Computed values

formula; case; theory; optical gap (first bright exciton, based on the HSE06 fundamental gap) [eV]
orthorhombic perovskite ScAlO3; gap: HSE06; the Bethe-Salpeter equation (on r2SCAN's bands, from HSE06's gap); 5.91